Calculated properties

At the SevenNet-l3i5 (machine-learned potential) level, Zn2Ga2N2SO (Pm, #6) shows a volume of 13.8 Å³/atom.

At the rev-vdW-DF2 level, Ta2In2O2BrCl7 (P1, #1) shows a volume of 24.3 Å³/atom.

At the r2SCAN+D4 level, As7P (R3m, #160) shows an E_form of 0.02 eV per atom.

At the r2SCAN + SOC level, GeAsSe (C2/m, #12) (remark: The undoped crystal's own electrons and holes change the coefficient by 10 μV/K or more up to 10¹⁸ per cm³ at 600 K and up to 10¹⁹ at 900 K, and the second set's often at heavier doping and lower temperature too. Those values, of which some even have their sign reversed, hang on the gap, and on giving electrons and holes the same relaxation time. r2SCAN usually makes a gap too narrow. HSE06 gives these bands a gap of 1.06 eV) shows an intrinsic Seebeck coefficient at 600 K with DOS scattering of -53 μV K⁻¹ and an intrinsic Seebeck coefficient at 900 K with DOS scattering of -99 μV K⁻¹.